Computed values

MnPt (space group P4/mmm), at 300 K by r2SCAN -> cubic anharmonic force as a percentage of the harmonic force at classical thermal displacements 15, four-phonon share of heat-carrying phonon scattering in per cent 9, percentage contribution of tunneling to thermal conductivity 0.00